rock-salt GeS in Fm-3m / DFT (r2SCAN) / shear modulus 54.0 GPa / Young's modulus 128 GPa / Poisson ratio 0.19 / density 4.43 g/cm³ / hydrostatic bulk modulus 68.1 GPa / universal anisotropy index 0.86; vs expt.: GeS (alpha-SnS type, Pnma): bulk modulus 40.7 GPa; GeS (amorphous): density 3.31 g/cm³